Computed values

Task: estimate the a hydrogen-like model (on r2SCAN+rVV10's band mass) result for Ge on Sb's site in CdSnSbP (space group Cc) (remark: a hydrogen-like estimate).
Answer: energy of the defect's acceptor level (E_VBM = 0) 0.02 eV and deepest defect energy level (above the VBM or below the CBM, whichever is closer) 0.02 eV

Task: estimate the r2SCAN+rVV10, against HSE06's band edges result for Si on As's site in MgBeSn2As4 (space group I-4).
Answer: energy of the defect's acceptor level (E_VBM = 0) 0.50 eV and deepest defect energy level (above the VBM or below the CBM, whichever is closer) 0.50 eV